DFT results

formula	space group	functional	remark	result
InTi3C2	P6_3/mmc, No. 194	r²SCAN	-	elastic tensor component C11 363 GPa; elastic tensor component C12 84.8 GPa; elastic tensor component C13 66.6 GPa; elastic tensor component C33 295 GPa; elastic tensor component C44 105 GPa
C14H7NaO8	P-1, No. 2	r²SCAN+rVV10	-	pressure derivative of the band gap -13.8 meV/GPa; theoretical volume deformation potential of the band gap aV 0.24 eV; theoretical logarithmic volume derivative of the minimum direct bandgap -0.22 eV; bulk modulus of elasticity 17.6 GPa
Li2SmSbS4	P2/m	HSE06	4f levels left out	theoretical smallest direct gap 2.44 eV; theoretical electronic band gap Eg with SOC included 1.86 eV; theoretical smallest direct gap including spin–orbit coupling (SOC) 2.39 eV
C14H20O8	C2, No. 5	r²SCAN+rVV10	-	effective mass mn* for electrons 12° away from [101] 7.0 m₀; electron effective mass along [010] 13 m₀; effective mass mn* for electrons 25° away from [10−1] 40 m₀